{"formula": "Sr2FeOsO6", "sg": "I4/mmm", "xc": "GGA-PBE", "unit-cell volume (Z = 2) [Å³]": 252.1}
{"formula": "tetragonal scheelite lutetium orthoniobate", "xc": "PET-OMat-S (machine-learned potential)", "unit-cell volume [Å³]": 291.6, "number of formula units Z": 4}
{"formula": "MoSi2-type Cr2Al", "xc": "HSE", "unit-cell volume [Å³]": 73.15, "number of atoms in the cell": 6, "volume per atom [Å³]": 12.19}
{"formula": "LiNbRhIn", "sg": "F-43m", "xc": "r²SCAN", "unit-cell volume (16 atoms) [Å³]": 251.8}
{"formula": "BaAl2Te4", "sg": "Cccm", "xc": "r2SCAN+rVV10", "unit-cell volume (Z = 4) [Å³]": 986.4, "volume per atom [Å³]": 35.23}
{"formula": "Cr4Se3S3", "sg": "R3", "xc": "r²SCAN", "unit-cell volume (hexagonal axes, 30 atoms) [Å³]": 563.7}
{"formula": "Lu3In5", "sg": "Cmcm", "xc": "GGA-PBE", "unit-cell volume (32 atoms) [Å³]": 801.0, "volume per atom [Å³]": 25.03}
{"formula": "AgTcO3", "sg": "Pm-3m", "xc": "r²SCAN", "unit-cell volume [Å³]": 57.35, "number of formula units Z": 1}